DFT (r2SCAN) predicts that CoTi2WN5 (space group Cm) has a magnetic moment of 0.00 μ_B/atom.

r2SCAN+rVV10 gives YCuAlP (space group Pmmn) a magnetic moment of 0.00 μ_B/atom.

r2SCAN+rVV10 predicts that RbPu2SbS8 (space group Cm) has a magnetic moment of 0.67 μ_B/atom.

revPBE+D3 gives V5Ge3 (space group I4/mcm) a magnetic moment of 0.00 μ_B/atom.

DFT-PBEsol predicts that HfZrPd (space group P4/nmm) has a magnetic moment of 0.00 μ_B/atom.

TM predicts that Cs2CuNiCl6 (space group P-3m1) (using the Rb2CuNiCl6 cell parameters) has a magnetic moment of 0.30 μ_B/atom.

DFT (r2SCAN) gives ZrTiTaW2C5 (space group P3m1) a magnetic moment of 0.00 μ_B/atom.

DFT-PBEsol gives the (11-20) face of HNiOCl (space group P6_3mc) (slab thickness = 5.0 Å) a magnetic moment of 0.50 μ_B/atom.

DFT (r2SCAN) gives barium nitride (space group R-3c) a magnetic moment of 0.00 μ_B/atom.

DFT (r2SCAN) gives MgZrN2 (space group R-3m) a magnetic moment of 0.00 μ_B/atom.

DFT (r2SCAN) gives Nb3Mn5Co3Zn (space group P3m1) (uniaxial strain ε = -0.75% along [0001]) (remark: doubtful) a magnetic moment of 0.19 μ_B/atom.

r2SCAN+U predicts that PbFe2O4 (space group Pnma) has a magnetic moment of 0.00 μ_B/atom.